Simulation summary

With BEEF-vdW, we obtain for tetragonal Ta₂NbW₅ (P4̄m2, #115) a DOS within ~0.2 eV of E_F of 0.517 states/eV per atom.
Calculations on WRuCu2 (Ama2) with hybrid DFT (HSE06) (remark: doubtful) yield a DOS within ~0.2 eV of E_F of 0.497 states/eV per atom.
Calculations on tetragonal AlNi₆Ga (P4/mmm, #123) with DFT (LDA) yield a DOS within ~0.2 eV of E_F of 1.075 states/eV per atom, a spin polarization ratio near the Fermi energy of -23.80 % and a maximum local spin moment of 0.195 Bohr magnetons.
Calculations on the (100) surface of La2NiAl4Ge2 (I4/mmm) (6.3 Å film) with r²SCAN+rVV10 yield a DOS within ~0.2 eV of E_F of 0.393 states/eV per atom.
With OFR2, we obtain for monoclinic Ni₃Ag₂In (C2, #5) (under 10 GPa) a DOS within ~0.2 eV of E_F of 0.754 states/eV per atom.
Calculations on Ti6IrCo (I4/mmm) (+6.75% shear strain between [110] and [001]) with DFT (PBEsol) yield a DOS within ~0.2 eV of E_F of 1.224 states/eV per atom, a spin polarization ratio near the Fermi energy of -0.84 %, a maximum local spin moment of 0.651 Bohr magnetons, an elastic strain energy of 19.32 meV per atom and a τ_shear of 6.061 GPa.
Calculations on ScMnIr4 (F-43m) (on the lattice of ScMnNi4) with DFT (r2SCAN) yield a DOS within ~0.2 eV of E_F of 0.733 states/eV per atom, a spin polarization ratio near the Fermi energy of -2.09 % and a maximum local spin moment of 3.926 Bohr magnetons.
Calculations on VW3 (Immm) with DFT (LDA) yield a DOS within ~0.2 eV of E_F of 0.410 states/eV per atom and an average Fermi velocity of 7.109 10⁵ m/s.
With DFT (r2SCAN), we obtain for tetragonal HfPdIn₂ (P4/mmm, #123) a DOS within ~0.2 eV of E_F of 0.344 states/eV per atom, an average Fermi velocity of 6.692 10⁵ m/s, a free-carrier plasma energy averaged over all directions of 4.985 eV, an unscreened plasma energy in the basal plane of 4.740 eV, a c-axis unscreened plasma energy of 5.441 eV and a (ρλ)_avg over directions of 15.31 10⁻¹⁶ Ω m².
Calculations on rhombohedral Ti₂ZrMo₂ (R3̄m, #166) with DFT (PBEsol) yield a DOS within ~0.2 eV of E_F of 1.307 states/eV per atom, a G_VRH of 52.01 GPa, an E_Hill of 140.2 GPa, an elastic stiffness c11 of 226.2 GPa, an elastic stiffness c12 of 137.8 GPa and an elastic stiffness c13 of 100.5 GPa.
Calculations on orthorhombic RuPtCuAl (Pmmm, #47) with DFT (PBEsol) yield a DOS within ~0.2 eV of E_F of 0.769 states/eV per atom, an average Fermi velocity of 3.117 10⁵ m/s, a G_VRH of 88.29 GPa, an E_Hill of 234.2 GPa, a Poisson's ratio (Voigt–Reuss–Hill average) of 0.326 and a polycrystalline longitudinal sound velocity of 5.303 km/s.
Calculations on YO (Fm-3m) with DFT (r2SCAN) yield a DOS within ~0.2 eV of E_F of 0.396 states/eV per atom, an average Fermi velocity of 8.633 10⁵ m/s, a G_VRH of 88.94 GPa, an E_Hill of 224.1 GPa, an elastic stiffness c11 of 339.9 GPa and an elastic stiffness c12 of 63.48 GPa.
Calculations on cubic TiTaCr₄ (F4̄3m, #216) ((110) biaxial strain, ε = +1%) with r²SCAN+rVV10 yield a DOS within ~0.2 eV of E_F of 0.563 states/eV per atom, an elastic strain energy of 3.095 meV per atom and a half-trace of the in-plane stress tensor (compression negative) of 3.679 GPa.
With WC, we obtain for epsilon-W₂C a DOS within ~0.2 eV of E_F of 0.575 states/eV per atom.
Calculations on cubic Ag₃AsSe₄ (P4̄3m, #215) ((111) biaxial strain, ε = -0.8%) with r²SCAN+D3(BJ) (remark: doubtful) yield a DOS within ~0.2 eV of E_F of 0.356 states/eV per atom.
With GW (G₀W₀@PBE), we obtain for bcc Au a DOS within ~0.2 eV of E_F of 0.262 states/eV per atom and an average Fermi velocity of 15.09 10⁵ m/s.
With hybrid DFT (HSE06), we obtain for fluorite-type PtAl₂ (uniaxially strained by +2% along [111], zero transverse strain) a DOS within ~0.2 eV of E_F of 0.323 states/eV per atom, an average Fermi velocity of 12.18 10⁵ m/s, an elastic strain energy of 4.735 meV per atom and a tension-positive uniaxial stress of 4.075 GPa.
With DFT (PBEsol), we obtain for tetragonal BaAlTe₂F (P4/mmm, #123) (in the unit cell of BaScTe₂F) a DOS within ~0.2 eV of E_F of 0.268 states/eV per atom, a G_VRH of 25.33 GPa, an E_Hill of 61.98 GPa, an elastic stiffness c11 of 70.34 GPa, an elastic stiffness c12 of 19.74 GPa and an elastic stiffness c13 of 23.43 GPa.
Calculations on orthorhombic TiCuGa₂ (Cmcm, #63) (in the unit cell of ScCuGa₂) with DFT (LDA) yield a DOS within ~0.2 eV of E_F of 0.730 states/eV per atom.
Calculations on orthorhombic Ti₆InSn (Pmm2, #25) with DFT (LDA) yield a DOS within ~0.2 eV of E_F of 1.054 states/eV per atom.
Calculations on hexagonal Y₃PdIn₅ (P6̄2m, #189) (+1.5% uniaxial strain parallel to [11̄00]) with HISS yield a DOS within ~0.2 eV of E_F of 0.237 states/eV per atom, an elastic strain energy of 1.821 meV per atom and a tension-positive uniaxial stress of 1.631 GPa.
With optB88-vdW, we obtain for rhombohedral Ba₂RhPd (R3m, #160) a DOS within ~0.2 eV of E_F of 0.645 states/eV per atom and an average Fermi velocity of 2.716 10⁵ m/s.
With HSEsol, we obtain for a (100)-cut slab of YPd₂Si₂ (thickness t ≈ 8 Å) (remark: doubtful) a DOS within ~0.2 eV of E_F of 0.441 states/eV per atom.
With r²SCAN+SOC, we obtain for tetragonal Au₃AgCu₂(101) surface (P4/mmm, #123) (10.9 Å thick layer) a DOS within ~0.2 eV of E_F of 0.291 states/eV per atom.
With HSE06+D3(BJ), we obtain for 6R-TaSe₂ (under 1.5 GPa) a DOS within ~0.2 eV of E_F of 0.424 states/eV per atom.
Calculations on orthorhombic PdPt₅Ag₂ (Immm, #71) (uniaxially strained by +1.6% along [001], zero transverse strain) with DFT (r2SCAN) yield a DOS within ~0.2 eV of E_F of 0.872 states/eV per atom, an elastic strain energy of 3.336 meV per atom and a tension-positive uniaxial stress of 4.113 GPa.
With DFT (PBEsol), we obtain for rhombohedral Ga₂B₂N₃As (R3m, #160) (in the unit cell of Ga₂B₂N₃P) a DOS within ~0.2 eV of E_F of 0.039 states/eV per atom.
With DFT (r2SCAN), we obtain for orthorhombic Al₂TaC₂ (Immm, #71) (under 3 GPa) a DOS within ~0.2 eV of E_F of 0.340 states/eV per atom.
With MS-PBEl, we obtain for BaLuCuFeO5 (P4mm) (remark: not the ground state) a DOS within ~0.2 eV of E_F of 0.126 states/eV per atom, a spin polarization ratio near the Fermi energy of 15.35 % and a maximum local spin moment of 3.964 Bohr magnetons.
With DFT (LDA), we obtain for monoclinic Hf₂VS₄Se₂ (C2/m, #12) a DOS within ~0.2 eV of E_F of 0.514 states/eV per atom, a spin polarization ratio near the Fermi energy of 88.60 % and a maximum local spin moment of 1.035 Bohr magnetons.
Calculations on WC-type RuB (under 1.5 GPa) with DFT (r2SCAN) yield a DOS within ~0.2 eV of E_F of 0.259 states/eV per atom and an average Fermi velocity of 7.044 10⁵ m/s.
With DFT (PBEsol), we obtain for cubic K₂ZrTaO₆ (Fm3̄m, #225) a DOS within ~0.2 eV of E_F of 0.515 states/eV per atom, a G_VRH of 93.97 GPa, an E_Hill of 237.3 GPa, an elastic stiffness c11 of 368.0 GPa, an elastic stiffness c12 of 66.00 GPa and an elastic stiffness c44 of 67.74 GPa.